DFT results

Crystal & Symmetry & System & Functional & Result \\
\hline
Tl2AlF5 & Cmcm & holes & HSE06 + SOC & maximum S²σ/τ at 300 K 6.4 ×10¹⁰ W/(m K² s); maximum S²σ/τ at 600 K 17 ×10¹⁰ W/(m K² s); maximum S²σ/τ at 900 K 26 ×10¹⁰ W/(m K² s) \\
Zr-Sn compound Zr3Sn & Cmcm & (001) facet, 7.7 Å film & DFT (r2SCAN) & mean nearest-neighbor separation 3.035 Å; film thickness (nucleus to nucleus) 5.511 Å; shortest interatomic distance 2.983 Å \\
P-3m1 MgI2(0001) on P3121 Te(10-10), fit 2 & - & - & r2SCAN+rVV10 & W_sep 0.176 J/m^2; shortest film–substrate distance 3.76 Å; interface dipole potential step ΔV -0.123 eV \\
Hf2N2Po & I4/mmm & - & DFT (r2SCAN) & ΔHf -1.45 eV/atom \\